Computed values

Cd$_5$ZnTe$_3$SSe$_2$ (Cm) was studied in DFT (LDA) (remark: doubtful: it includes the strain energy of another functional's geometry), where its ΔE$_{mix}$ vs. Cm Cd$_5$ZnS$_4$Se$_2$ and Cm Cd$_5$ZnTe$_4$Se$_2$ equals 8.812 meV atom⁻¹.